Calculated properties

LiMgP in P4/nmm by DFT (r2SCAN) → crystallographic density D_x 2.168 g cm⁻³, ⟨d_NN⟩ 2.539 Å, a-axis length 3.820 Å, c lattice constant 6.529 Å, average of the 12 shortest interatomic distances from the Li site 2.740 Å
TiW in Cmmm by DFT (r2SCAN) → crystallographic density D_x 12.02 g cm⁻³, formation energy with respect to competing phases 68 meV/atom, cohesive energy of the solid 6.31 eV/atom
amorphous Se88As12 by r2SCAN+rVV10 (remark: a learned potential made the glass) → dens. 4.247 g cm⁻³, Young's modulus (Y) 12.133 GPa, mean number of nearest neighbours 2.113, average distance between bonded atoms 2.381 Å, formation energy per atom 0.061 eV/atom
tantalum tetratelluride in P4/mcc by r2SCAN+rVV10 → crystallographic density D_x 7.80 g cm⁻³, formation energy with respect to competing phases 17 meV/atom, cohesive energy of the solid 3.95 eV/atom, DOS at the Fermi level 0.28 per eV per atom
amorphous Se72Ge19S9 by r2SCAN+rVV10 (remark: a learned potential made the glass) → mass density ρ_m 4.00 g cm⁻³
HfTaNi2Al2 in Cmc21 by DFT (r2SCAN) → crystallographic density D_x 10.15 g cm⁻³, formation energy with respect to competing phases 76 meV/atom, cohesive energy of the solid 5.64 eV/atom, DOS at the Fermi level 0.79 per eV per atom
W2CrCN2 in I4/mmm by DFT (PBEsol) → crystallographic density D_x 13.21 g cm⁻³, ⟨d_NN⟩ 2.074 Å, a-axis length 2.824 Å, c lattice constant 14.50 Å, average of the 6 shortest interatomic distances from the W site 2.151 Å
Ga2AgAsS2 in I-4m2 by DFT (r2SCAN) → crystallographic density D_x 4.85 g cm⁻³, formation energy with respect to competing phases 43 meV/atom, cohesive energy of the solid 3.42 eV/atom
amorphous Se71Ge29 by r2SCAN+rVV10 (remark: a learned potential made the glass) → dens. 4.091 g cm⁻³, Young's modulus (Y) 13.692 GPa, mean number of nearest neighbours 2.583, average distance between bonded atoms 2.377 Å, formation energy per atom -0.179 eV/atom
NiIr2S4 in Fd-3m by r2SCAN+rVV10 → crystallographic density D_x 8.29 g cm⁻³, cohesive energy of the solid 5.11 eV/atom, DOS at the Fermi level 0.535 per eV per atom
WNi2O5 in P21/c by r2SCAN+U → crystallographic density D_x 7.53 g cm⁻³, formation energy with respect to competing phases 84 meV/atom
Sc2BiSbSe2 in P4mm by DFT (r2SCAN) → crystallographic density D_x 6.390 g cm⁻³, ⟨d_NN⟩ 2.816 Å, mean interatomic distance between antimony and its 5 nearest neighbouring atoms 3.032 Å, mean interatomic distance between bismuth and its 5 nearest neighbouring atoms 3.059 Å
amorphous GeO2-TiO2-Ta2O5 (molar ratio 40.5:40.5:19) by r2SCAN+rVV10 (remark: a learned potential made the glass) → dens. 5.063 g cm⁻³, Young's modulus (Y) 77.267 GPa, mean cationic coordination number ⟨CN⟩ 4.979, average distance between bonded atoms 1.877 Å, formation energy per atom -2.667 eV/atom
Mg2GaSbN4 in Pc by DFT (r2SCAN) → crystallographic density D_x 4.77 g cm⁻³, formation energy with respect to competing phases -15 meV/atom, cohesive energy of the solid 4.07 eV/atom
Sc3Si4Bi3 in P21/m by r2SCAN+rVV10 → crystallographic density D_x 6.37 g cm⁻³, formation energy with respect to competing phases 74 meV/atom, cohesive energy of the solid 4.42 eV/atom, DOS at the Fermi level 0.40 per eV per atom
SrCuAu4Sn2 in R-3m by DFT (r2SCAN) (remark: elastically unstable) → crystallographic density D_x 11.2 g cm⁻³
ZnCoZr in Cmcm by DFT (r2SCAN) → crystallographic density D_x 7.85 g cm⁻³, formation energy with respect to competing phases 15 meV/atom, cohesive energy of the solid 4.26 eV/atom, DOS at the Fermi level 0.53 per eV per atom
SnMg3Te4 in I-42m by r2SCAN+rVV10 (remark: elastically unstable) → crystallographic density D_x 4.04 g cm⁻³
In5Ni in I4/mcm by DFT (r2SCAN) → crystallographic density D_x 7.875 g cm⁻³, ⟨d_NN⟩ 2.832 Å, a-axis length 7.022 Å, c lattice constant 10.82 Å, minimum nearest-neighbour distance for Ni 2.706 Å
NdRbS2 in R-3m by DFT (r2SCAN) → crystallographic density D_x 4.13 g cm⁻³
amorphous SnO2-ZrO2-In2O3 (molar ratio 73.1:19.4:7.5) by r2SCAN+rVV10 (remark: a learned potential made the glass) → dens. 6.390 g cm⁻³, Young's modulus (Y) 132.248 GPa, mean cationic coordination number ⟨CN⟩ 6.000, average distance between bonded atoms 2.092 Å, formation energy per atom -2.099 eV/atom
PdCu3O4 in Fmmm by r2SCAN+U → crystallographic density D_x 6.67 g cm⁻³
Al3C2 in P-3m1, no spin by DFT (r2SCAN) → crystallographic density D_x 2.91 g cm⁻³, cohesive energy of the solid 5.38 eV/atom, DOS at the Fermi level 0.024 per eV per atom
K2Pb3C3O9F2 in P63/mmc by r2SCAN+rVV10 → crystallographic density D_x 5.51 g cm⁻³, formation energy with respect to competing phases 2 meV/atom, cohesive energy of the solid 5.11 eV/atom